Computed values

## monoclinic AlZn₂PN₄ (Pc)
HSE06 results
unit cell volume (Z = 2): 166.9 Å³

## monoclinic Be₃Zn₂Si₅N₁₀ (Pc)
HSE06 results
unit-cell volume (Z = 4): 726.4 Å³

## orthorhombic GeSi₂O₆ (C222)
PET-OMat-S (machine-learned potential) results
unit-cell volume: 268.0 Å³
number of formula units Z: 2

## orthorhombic Ni₂CaSi (Pmmn)
r2SCAN results
unit cell volume (Z = 2): 134.6 Å³

## tetragonal Ni₂YbSi₂ (I4/mmm)
PBEsol results
cell volume V (Z = 2): 144.1 Å³
volume per atom: 14.41 Å³

## Sr2CuSb (Fm-3m)
r2SCAN results
unit cell volume (Z = 4): 482.9 Å³
volume per atom: 30.18 Å³

## rhombohedral Ag₃K₂CsSb₂ (R3̄m)
HSE06 results
volume of the unit cell (hexagonal axes, Z = 3): 810.5 Å³

## Hf5NbC5 (C2/m)
r2SCAN results
cell volume (Z = 2): 292.4 Å³

## tetragonal GaSc₆N₆ (P4/nmm)
r2SCAN results
conventional cell volume (26 atoms): 304.7 Å³

## rhombohedral NiCaBr₆ (R3̄)
HSE06 results
conventional cell volume (hexagonal axes): 677.4 Å³
number of atoms in the cell: 24
volume per atom: 28.22 Å³

## monoclinic MgLi₄F₆ (C2)
r2SCAN results
conventional cell volume: 199.1 Å³
number of formula units Z: 2

## Sc2Ag2Zn15 (R-3m)
r2SCAN results
conventional cell volume (hexagonal axes): 869.2 Å³
number of atoms in the cell: 57